First-principles data

At the DFT (r2SCAN) level, Nd2S3 in Pnma shows a shear modulus of elasticity of 38.8 GPa, a Young's modulus of 100 GPa, a negative ratio of transverse to axial strain of 0.29, a theoretical density of 5.35 g/cm^3, a bulk modulus B of 79.6 GPa and a universal anisotropy of 0.16. Experimentally, it has a density of 5.46 g/cm³ (orthorhombic, 298 K). According to DFT (r2SCAN), Sc3ZrRu2 in P4/mmm has a shear modulus of elasticity of 47.0 GPa, a Young's modulus of 123 GPa, a negative ratio of transverse to axial strain of 0.30, a theoretical density of 6.27 g/cm^3, a bulk modulus B of 102 GPa and a universal anisotropy of 0.35. At the DFT (r2SCAN) level, Nb5VRh2 in P-4m2 shows a shear modulus of elasticity of 92.6 GPa, a Young's modulus of 242 GPa, a negative ratio of transverse to axial strain of 0.31, a theoretical density of 9.08 g/cm^3, a bulk modulus B of 209 GPa and a universal anisotropy of 0.58. At the DFT (r2SCAN) level, CaCu2F9 in P321 shows a shear modulus of elasticity of 22.2 GPa, a Young's modulus of 53.8 GPa, a negative ratio of transverse to axial strain of 0.21, a theoretical density of 3.74 g/cm^3, a bulk modulus B of 28.0 GPa and a universal anisotropy of 2.5. According to DFT (r2SCAN), Sr2Cu3Ga4Al in P-4m2 has a shear modulus of elasticity of 37.5 GPa, a Young's modulus of 95.5 GPa, a negative ratio of transverse to axial strain of 0.27, a theoretical density of 5.82 g/cm^3, a bulk modulus B of 69.7 GPa and a universal anisotropy of 0.54. According to r2SCAN+rVV10, cotunnite (PbCl2) in Pnma has a shear modulus of elasticity of 12.7 GPa, a Young's modulus of 33.9 GPa, a negative ratio of transverse to axial strain of 0.33, a theoretical density of 5.97 g/cm^3, a bulk modulus B of 33.1 GPa and a universal anisotropy of 1.2. In experiments on it, the shear modulus is 10.24 GPa (orthorhombic, single crystal, 298 K, isotropic Hill average from single-crystal elastic constants, Brillouin scattering), the Poisson's ratio is 0.342 (orthorhombic, 298 K, Hill average of single-crystal constants, Brillouin scattering elastic constants), the density is 5.98 g/cm³ (cotunnite) and the bulk modulus is 28.94 GPa (orthorhombic, single crystal, 298 K, adiabatic, Hill average from single-crystal elastic constants, Brillouin scattering). At the r2SCAN+rVV10 level, Ba5In4Bi5 in P4nc shows a shear modulus of elasticity of 13.6 GPa, a Young's modulus of 36.1 GPa, a negative ratio of transverse to axial strain of 0.32, a theoretical density of 7.15 g/cm^3, a bulk modulus B of 33.8 GPa and a universal anisotropy of 0.55. At the DFT (r2SCAN) level, CaFeNiGe2 in I-4m2 shows a shear modulus of elasticity of 49.1 GPa, a Young's modulus of 125 GPa, a negative ratio of transverse to axial strain of 0.27, a theoretical density of 5.91 g/cm^3, a bulk modulus B of 90.3 GPa and a universal anisotropy of 0.10. According to DFT (r2SCAN), GeMoO4 in C2/m has a shear modulus of elasticity of 126 GPa and a Young's modulus of 326 GPa. At the DFT (r2SCAN) level, Zr2NbB6 in P6/mmm shows a shear modulus of elasticity of 223 GPa, a Young's modulus of 519 GPa, a negative ratio of transverse to axial strain of 0.17, a theoretical density of 6.34 g/cm^3, a bulk modulus B of 258 GPa and a universal anisotropy of 0.24. According to DFT (r2SCAN), Mn2FeGa3 in P4/mmm has a shear modulus of elasticity of 64 GPa and a Young's modulus of 161 GPa. At the DFT (r2SCAN) level, Gd3Ni2 in C2/m shows a shear modulus of elasticity of 19.3 GPa, a Young's modulus of 52.0 GPa, a negative ratio of transverse to axial strain of 0.35, a theoretical density of 8.49 g/cm^3, a bulk modulus B of 55.4 GPa and a universal anisotropy of 1.2. According to DFT (r2SCAN), ScRhPt2 in P4/mmm has a shear modulus of elasticity of 109 GPa, a Young's modulus of 280 GPa, a negative ratio of transverse to axial strain of 0.28, a theoretical density of 14.5 g/cm^3, a bulk modulus B of 216 GPa and a universal anisotropy of 0.34. According to DFT (r2SCAN), Fe2VAl in I4/mmm has a shear modulus of elasticity of 165 GPa and a Young's modulus of 402 GPa. At the DFT (r2SCAN) level, La2Pd4Zn3Ga in P-4m2 shows a shear modulus of elasticity of 12.1 GPa, a Young's modulus of 35.0 GPa, a negative ratio of transverse to axial strain of 0.44, a theoretical density of 8.31 g/cm^3, a bulk modulus B of 98.6 GPa and a universal anisotropy of 2.8. At the DFT (r2SCAN) level, AuCu3-type TmIn3 shows a shear modulus of elasticity of 25.7 GPa, a Young's modulus of 67.7 GPa, a negative ratio of transverse to axial strain of 0.32, a theoretical density of 8.91 g/cm^3, a bulk modulus B of 62.7 GPa and a universal anisotropy of 0.03. According to r2SCAN+rVV10, ordered Sn0.2Ge0.8Te0.8Se0.2 in R3m has a shear modulus of elasticity of 27 GPa and a Young's modulus of 65 GPa. At the r2SCAN+U level, MgNiSiO4 in Pnma shows a shear modulus of elasticity of 79.3 GPa, a Young's modulus of 201 GPa, a negative ratio of transverse to axial strain of 0.27, a theoretical density of 4.04 g/cm^3, a bulk modulus B of 141 GPa and a universal anisotropy of 0.17. According to DFT (r2SCAN), CaLaRh2Ga4 in Amm2 has a shear modulus of elasticity of 27.5 GPa, a Young's modulus of 73.5 GPa, a negative ratio of transverse to axial strain of 0.34, a theoretical density of 7.05 g/cm^3, a bulk modulus B of 68.6 GPa and a universal anisotropy of 2.4. According to r2SCAN+rVV10, BiScTe3 in R3m has a shear modulus of elasticity of 20.4 GPa, a Young's modulus of 50.2 GPa, a negative ratio of transverse to axial strain of 0.23, a theoretical density of 6.55 g/cm^3, a bulk modulus B of 30.4 GPa and a universal anisotropy of 0.78. At the r2SCAN+rVV10 level, Sr7Pt4Ag2Sb6Cl2 in R-3m shows a shear modulus of elasticity of 26 GPa and a Young's modulus of 68 GPa. According to DFT (r2SCAN), CuInCr4S8 in F-43m has a shear modulus of elasticity of 41 GPa and a Young's modulus of 107 GPa. At the DFT (r2SCAN) level, BaAsF5 in P-1 shows a shear modulus of elasticity of 16.2 GPa, a Young's modulus of 41.8 GPa, a negative ratio of transverse to axial strain of 0.29, a theoretical density of 4.58 g/cm^3, a bulk modulus B of 31.9 GPa and a universal anisotropy of 0.85. According to DFT (r2SCAN), BaCoN in Cmcm has a shear modulus of elasticity of 26 GPa and a Young's modulus of 68 GPa.